First-principles data

rhombohedral Sn2Te3 (space group R-3m), P_Te (3-fold site), 1 in 21 by rVV10 -> energy of substitution 0.86 eV
trigonal ordered Sc0.125In0.375Al0.5N (space group P3m1), Ge_In (site 3 of 3), 1 in 9 by r2SCAN -> energy of substitution -0.27 eV
monoclinic AuAgC4N4 (space group P2/c), Se_N (site 2 of 2), 1 in 16 by PBEsol -> energy of substitution 2.08 eV
Ba2WO5 (space group Pnma), S substituting for O (site 3 of 4), 1 in 20 by HSE06 (remark: doubtful: it includes the strain energy of another functional's geometry) -> energy of substitution 3.05 eV
trigonal HfZrTaSe6 (space group P3m1), Cl_Se (site 2 of 6), 1 in 24 by PET-OMat-S (machine-learned potential) (remark: doubtful: it includes the strain energy of another functional's geometry) -> energy of substitution -0.64 eV
tetragonal Co2NiCuAl4 (space group P4mm), Mn_Ni, 1 in 4 by PET-OMat-S (machine-learned potential) -> energy of substitution 0.86 eV
tetragonal Hf2Ge (space group I4/mcm), Nb_Hf, 1 in 16 by HSE06 -> energy of substitution 0.32 eV
zinc-blende ZnO, H_O, 1 in 16 by HSE06 (remark: doubtful: it includes the strain energy of another functional's geometry) -> energy of substitution 4.78 eV
MgRhSb (space group F-43m), Ca substituting for Mg, 1 in 8 by HSE06 -> energy of substitution 0.00 eV
orthorhombic Sc2Si3 (space group Fdd2), Zr_Sc, 1 in 12 by r2SCAN -> energy of substitution -0.13 eV
hexagonal La3NiSn (space group P63/mmc), Pb_Sn, 1 in 6 by BEEF-vdW -> energy of substitution 0.34 eV
K2NiF4-type Ca2SiO4 (space group I4/mmm), Se substituting for O (next to 2 Si), 1 in 20 by r2SCAN+rVV10 -> energy of substitution 8.24 eV
BaS2 (space group C2/c), Te substituting for S, 1 in 16 by PBEsol -> energy of substitution 0.80 eV
monoclinic NiWO4 (space group P2/c), Fe_W, 1 in 4 by r2SCAN (remark: not the ground state) -> energy of substitution 6.08 eV
trigonal Sc3ZrGe2C2 (space group P3m1), Ti_Sc (site 1 of 3), 1 in 12 by r2SCAN -> energy of substitution -0.31 eV
Ti5Al2C3 (space group R-3m), Pd substituting for Al, 1 in 8 by MACE-MPA-0 (machine-learned potential) -> energy of substitution -0.13 eV